DFT results

Calculations on rock-salt rubidium iodide with LDA yield a volume of the unit cell (8 atoms) of 358.1 Å³. Calculations on TlGaPAs (space group R3m) with HSE yield a volume of the unit cell (hexagonal axes, Z = 6) of 601.6 Å³. With LDA, we obtain for RuNb3O8 (space group Immm) a volume of the unit cell of 267.6 Å³ and a number of formula units Z of 2. With r²SCAN, we obtain for NiAs-type niobium monosulfide a volume of the unit cell of 62.32 Å³ and a number of formula units Z of 2. With GGA-PBEsol, we obtain for K2H2Te (space group C2/c, monoclinic) a volume of the unit cell of 522.3 Å³ and a number of atoms in the cell of 20. With optB88-vdW, we obtain for SnAsBr (space group P3m1) a volume of the unit cell of 86.87 Å³, a number of formula units Z of 1 and a volume per atom of 28.96 Å³. With r²SCAN, we obtain for ZnZrSc (space group I4mm, tetragonal) a volume of the unit cell of 121.9 Å³ and a number of formula units Z of 2. Calculations on Hf3Ti5Si8 (space group Pmm2) with GGA-PBEsol yield a volume of the unit cell (16 atoms) of 248.9 Å³. Calculations on BiCu2SbO4 (space group P2_1/m, monoclinic) with SevenNet-0+D3(BJ) (machine-learned potential) yield a volume of the unit cell of 221.5 Å³ and a number of formula units Z of 2. With r²SCAN, we obtain for AlAgSi3O8 (space group P-1, triclinic) a volume of the unit cell (26 atoms) of 339.3 Å³. With GGA-PBEsol, we obtain for InRh2Pu2 (space group P4/mbm, tetragonal) a volume of the unit cell (Z = 2) of 201.6 Å³. With GGA-PBEsol, we obtain for AlBaGeH (space group P3m1, trigonal) a volume of the unit cell of 82.82 Å³, a number of atoms in the cell of 4 and a volume per atom of 20.71 Å³. With r²SCAN, we obtain for CrP2O7 (space group P2_1, monoclinic) a volume of the unit cell (Z = 2) of 246.8 Å³. With r²SCAN+rVV10, we obtain for C2H18N18 (space group P-1, triclinic) a volume of the unit cell of 314.6 Å³ and a number of formula units Z of 1. With PET-OMat-S (machine-learned potential), we obtain for NiMoSi (space group F-43m, cubic) a volume of the unit cell of 174.3 Å³ and a number of formula units Z of 4. With r²SCAN, we obtain for InTi3O (space group Pm-3m, cubic) a volume of the unit cell of 74.15 Å³ and a number of atoms in the cell of 5.